DFT results

La2MgSn (space group Fm-3m) | r²SCAN | optical reflectivity R at 450 nm: 59 % | optical reflectivity R at 550 nm: 52 % | optical reflectivity R at 633 nm: 53 % | optical reflectivity R at 650 nm: 53 %
Ta4Nb3V (space group P4/mmm) | vdW-DF3-opt2 | V/N: 17 Å^3/atom
Sc2FeAgC (space group P4/mmm) | r²SCAN | number of electrons in occupied 2p states per C atom: 3.6 | occupied C 2p band centre relative to EF: -3.39 eV
Sc3Au3Sb4 (space group I-43d) | r²SCAN | main component Vzz of the EFG tensor at Sc: 0.71 ×10²¹ V/m² | asymmetry parameter η of the Sc EFG tensor: 0.00 | magnitude of the Sc quadrupole coupling constant: 3.78 MHz | highest Sc NQR frequency: 0.809 MHz | main component Vzz of the EFG tensor at Sb: -19.6 ×10²¹ V/m² | asymmetry parameter η of the Sb EFG tensor: 0.00
Li2AgBiI6 (space group R3) | r²SCAN+D3(BJ) (remark: doubtful: it includes the strain energy of another functional's geometry) | formation energy from the elements: -1.0 eV per atom
La7ReBr12 (space group R-3) | r²SCAN+rVV10 | lanthanum 5d density of states at the Fermi energy per eV per lanthanum atom: 0.40 | lanthanum 4f density of states at the Fermi energy per eV per lanthanum atom: 0.048 | rhenium 5d density of states at the Fermi energy per eV per rhenium atom: 0.020 | bromine 4p density of states at the Fermi energy per eV per bromine atom: 0.015
cubic CdF2(110)/double perovskite Ca3WO6(010) stack, coincidence cell 2 | r²SCAN+rVV10 | ideal work of separation (W_sep): 1.69 J m-2 | smallest cross-interface atomic separation: 2.15 Å | interface dipole: -1.07 eV
PdAlIrO6 (space group P-31c) | HSE06 | theoretical energy band gap: 0.0 eV
Pd6AlSb2 (space group P-62m) | r²SCAN | mean Bader atomic volume of palladium: 17.7 Å³ | mean Bader atomic volume of aluminum: 5.8 Å³ | mean Bader atomic volume of antimony: 18.0 Å³
monoclinic B4C(010) grown on α-Zn2SiO4(11-20) | r²SCAN+rVV10 with HSE06 band edges | VBO (film relative to the substrate): 1.94 eV | CBO (film relative to the substrate): 0.871 eV
MnPt3 (space group P63/mmc) | TM (remark: doubtful: it includes the strain energy of another functional's geometry) | formation energy from the elements: -0.3 eV per atom
C15 LaIr2, (1 1 0)-oriented surface, terminated by half a plane of Ir, with LaIr beneath | r²SCAN | electron work function: 3.8 eV
Mg2Al2Se5 (space group P-3m1), under +3% shear between [1-100] and [0001] | r²SCAN | electron effective mass: 0.21 m_e
AgSbSiO5 (space group Pnna) | r²SCAN | mean Bader effective charge QB of Ag: 0.75 e | mean Bader effective charge QB of Sb: 3.18 e | mean Bader effective charge QB of Si: 3.32 e | mean Bader effective charge QB of O: -1.45 e
bismuth scandate (space group Pnma), Bi–Sc antisite pair, charge: 0 | r²SCAN | energy required to interchange two atoms on nearby lattice sites: 1.80 eV
RbCaTmBr6 (space group P-31c) | r²SCAN+rVV10 shifted to the HSE06 gap | refractive index for 589 nm light polarised normal to the c axis: 1.75 | refractive index along the c axis at 589 nm: 1.74
CaNiPdSi2 (space group I-4m2) | r²SCAN | calcium 3d density of states at the Fermi energy per eV per calcium atom: 0.38 | nickel 3d density of states at the Fermi energy per eV per nickel atom: 0.77 | palladium 4d density of states at the Fermi energy per eV per palladium atom: 0.32 | silicon 3p density of states at the Fermi energy per eV per silicon atom: 0.45
BaTi6O13 (space group P-1) | MPB, on r²SCAN with the gap of HSE06 | short-wavelength limit of anomalous group-velocity dispersion in a waveguide: 640 nm
AgZnSn (space group C2/m) | r²SCAN | ρ × λ (worst axis): 16.8 ×10⁻¹⁶ Ω m²
MgCu2Se2 (space group P-3m1) | PBEsol | formation energy from the elements: -0.5 eV per atom
CaTi2S4 (space group C2/m) | r²SCAN | T_ord (mean field): 713 K | asymptotic Curie temperature: 713 K | magnon bandwidth: 742 meV
Ca2Ir3Sn5 (space group Cmc21) | r²SCAN | Drude plasma frequency: 3.44 eV | Fermi velocity vF (rms): 4.32 ×10⁵ m/s | ρ0λ product: 19.4 ×10⁻¹⁶ Ω m² | minimum plasma frequency: 2.15 eV | highest plasma frequency ωp in any direction: 4.94 eV | ρ × λ (best axis): 9.76 ×10⁻¹⁶ Ω m²
RbLiSe (space group P4/nmm) | r²SCAN+rVV10 | theoretical smallest direct gap: 3.03 eV
LiZnBO3 (space group Cc) | r²SCANh | static εr: 8
HfTa3Si2C6 (space group P3m1) | PET-OMAD-S (machine-learned potential) | polycrystalline shear modulus in the Voigt-Reuss-Hill approximation: 73.49 GPa | E_Hill: 196.2 GPa | c11: 322.8 GPa | c12: 127.9 GPa | c13: 140.1 GPa | c33: 325.6 GPa
Co3IrGa4 (space group I4/mmm) | r²SCAN | total spin moment M_spin with spin–orbit coupling (SOC): 0.36 μB per formula unit
Al4SbAs3 (space group P-43m), As on Al's site, in the growth that favours it most | r²SCAN+rVV10 with HSE06 band edges | formation energy E_f of the defect with charge +2 for a Fermi level at the top of the valence band: 1.40 eV | formation energy E_f of the defect with charge +1 for a Fermi level at the top of the valence band: 1.77 eV | formation energy E_f of the defect with charge 0 for a Fermi level at the top of the valence band: 2.58 eV | formation energy E_f of the defect with charge -1 for a Fermi level at the top of the valence band: 4.44 eV
gamma-bismuth tungstate | r²SCAN (remark: signs depend on the cell's orientation) | Pockels coefficient r13: -9.61 pm/V | Pockels coefficient r51: -9.16 pm/V | Pockels coefficient r33: -8.82 pm/V | Pockels coefficient r42: -5.31 pm/V | Pockels coefficient r23: -4.66 pm/V
Sn5Si3 (space group P-4m2), under +3.38% shear between [110] and [001] | GFN1-xTB (tight binding) | E_strained − E_unstrained: 2.396 meV atom⁻¹ | stress in shear: 0.847 GPa
PbSnS2 (space group Amm2), (001) biaxial strain, ε = +1% | r²SCAN+rVV10 | maximum first-shell S–neighbour separation r_max: 2.949 Å | out-of-plane strain ε⊥ for the (001) orientation: -0.441 %
RhBi (space group Pnma) | r²SCAN | ρ × λ (worst axis): 25.0 ×10⁻¹⁶ Ω m²
C8H10N2OS (space group P-1) | r²SCAN+rVV10 | bulk modulus K: 15 GPa